* trigonal SrGe2 (01-11): r2SCAN electron work function 3.72 eV
* Y5Zr3N8 (01-12) in R-3m, #166, outermost layer Y3ZrN4, subsurface Y2Zr2N4: r2SCAN electron work function 1.60 eV
* DyCu4Au in F-43m, (111) surface, ending in Dy over Cu: r2SCAN electron work function 3.06 eV
* Lu2CoAl3 in P63/mmc, (10-11) surface, ending in half a plane of Lu over 2 Al: r2SCAN electron work function 4.03 eV
* C15 GdAl2 (100), outermost layer 2 Al, subsurface Gd: r2SCAN electron work function 4.12 eV
* LaNd2Co (010) in Pnma, #62: r2SCAN electron work function 2.68 eV
* Sc5S6 (131) in C2/m, #12: r2SCAN electron work function 3.14 eV
* HoOs2Si2 in I4/mmm, (001) surface, ending in Ho over Si: r2SCAN electron work function 2.65 eV
* Zr5Ga3 (10-11) in P6_3/mcm, #193, outermost layer 2 Zr, subsurface Ga: r2SCAN electron work function 3.44 eV
* La6Sn2Si (001) in Amm2, #38, outermost layer La, subsurface 2 La: r2SCAN electron work function 2.74 eV
* Pt7Pd2 in P-31m, (0001) surface, 13.5 Å film: MS-PBEl electron work function 5.69 eV
* LaZn2GaGe (010) in Imm2, #44, 6.4 Å slab: HSE06 electron work function 4.03 eV
* Pt8Al (311) in C2/m, #12: r2SCAN electron work function 5.53 eV
* Nb3WMo2, thin (010)-oriented layer, t_film ≈ 8 Å, surface ∥ parent {100}_tet, Re replacing the outermost Mo: PBEsol electron work function 4.00 eV
* Tm2NiSn6 (001) in Cmmm, #65, outermost layer NiSn4, subsurface Tm2Sn2: r2SCAN electron work function 4.63 eV
* V2MnRu (102) in P4/mmm, #123, outermost layer V2MnRu, subsurface V2MnRu: r2SCAN electron work function 4.61 eV
* YbRh2Ge2 (001) in I4/mmm, #139, outermost layer a half layer of Yb, subsurface Ge: r2SCAN electron work function 2.48 eV
* BaNb4O6 in P4/mmm, (001) surface, ending in BaO over 2 O: r2SCAN electron work function 1.08 eV
* BaRhIrO6 in P312, (0001) surface, ending in half a plane of Ba over 3 O: r2SCAN electron work function 2.97 eV
* Cu3Cr8SnS16 (0001) in R3m, #160, outermost layer Sn, subsurface 3 S: r2SCAN electron work function 5.36 eV
* CsCl-type MgPd (111) in Pm-3m, #221, outermost layer Mg, subsurface Pd: r2SCAN electron work function 3.39 eV
* FeCoGe2 (10-2) in P2_1, #4: r2SCAN electron work function 4.57 eV
* Re2C (20-23) in P6_3/mmc, #194: r2SCAN electron work function 4.95 eV
* La3FeAu (010) in C2/m, #12, 7.7 Å slab: PBEsol electron work function 2.55 eV